{"formula": "hexagonal La4MnOSe6", "sg": "P6_3mc, #186", "xc": "r²SCAN", "thermal expansion at 300 K (a) [ppm/K]": 15.3, "thermal expansion at 300 K (b) [ppm/K]": 15.3, "thermal expansion at 300 K (c) [ppm/K]": 11.7}